When Pt2Ge (P-62m) is measured, a = 6.67, c = 3.52 Å (C22). hybrid DFT (HSE06) predicts that Fe2P-type Pt<sub>2</sub>Ge has a unit-cell parameter a of 6.581 Å and a cell length c of 3.674 Å.